[DFT (PBEsol)] MoTi4 (I4/m): volume of the unit cell = 162.2 Å³, number of formula units Z = 2, volume per atom = 16.22 Å³
[DFT (PBEsol)] Co2Fe4MnNi (I4/mmm): volume of the unit cell = 176.4 Å³, number of atoms in the cell = 16, volume per atom = 11.02 Å³
[DFT (PBEsol)] half-Heusler NiSbSc: volume of the conventional unit cell = 219.9 Å³, number of formula units Z = 4
[r2SCAN+rVV10] La3InCl3 (Pm-3m): unit-cell volume (Z = 1) = 226.0 Å³